According to PBEsol, Au₂InBi₃ [Amm2, #38] has a conventional cell volume of 305.1 Å³ and a number of atoms in the cell of 12.
According to MACE-MPA-0 (machine-learned potential), Y₃AlN₄ [C2/m, #12] has a conventional cell volume of 212.8 Å³ and a number of atoms in the cell of 16.
According to PBE, Ta6PtPd [P4/mmm] has a conventional cell volume of 139.1 Å³ and a number of atoms in the cell of 8.
At the r²SCAN+rVV10 level, K₂Na₂CdP₂ [R3̄m, #166] shows a conventional cell volume (hexagonal axes, 21 atoms) of 644.9 Å³.
At the r²SCAN+rVV10 level, BiVSiO6 [Pc] shows a conventional cell volume of 275.6 Å³ and a number of atoms in the cell of 18.
At the r²SCAN+rVV10 level, Zr₂O₃(CNO)₂ [P1̄, #2] shows a conventional cell volume of 176.1 Å³, a number of formula units Z of 1 and a volume per atom of 16.01 Å³.
At the r²SCAN level, Pd₂GaAl [Fm3̄m, #225] shows a conventional cell volume of 229.0 Å³ and a number of atoms in the cell of 16.
According to r²SCAN, half-Heusler HfIrSb has a conventional cell volume (12 atoms) of 250.0 Å³ and a volume per atom of 20.84 Å³.
According to r²SCAN, HfFe₄B [P6/mmm, #191] has a conventional cell volume of 145.2 Å³, a number of formula units Z of 2 and a volume per atom of 12.10 Å³.
According to PBEsol, Sr₂ScAsO₆ [P4/mmm, #123] has a conventional cell volume (10 atoms) of 122.4 Å³.
At the PET-MAD-S 1.6 (machine-learned potential) level, GaZnInO4 [R3m] shows a conventional cell volume (hexagonal axes) of 244.3 Å³ and a number of formula units Z of 3.
At the r²SCAN+rVV10 level, SrNi₂Sb₂ [I4/mmm, #139] shows a conventional cell volume (Z = 2) of 209.5 Å³ and a volume per atom of 20.95 Å³.